First-principles data

r2SCAN+rVV10 gives K3GdI6 (P21/c) a density of 4.03 g/cm³, an energy above competing phases of 13 meV/atom and a cohesive energy of 3.24 eV/atom.
DFT-HSE06 gives Ga₅Sb₃N₇As (P3m1) (on the lattice of Ga5Al3N7As) a density of states within about 0.4 eV of the Fermi level of 0.115 states/eV per atom.
DFT-r2SCAN predicts that Na₂CdSi₂O₆ (Pmn2₁) has a hole mass (along a) of 2.2 m_e, a hole mass (along c) of 9.3 m_e and a hole mass (along b) of 31 m_e.
r2SCAN+U predicts that RbNiPO₄ (R3̄) has a hole mass (in the ab plane) of 5.1 m_e.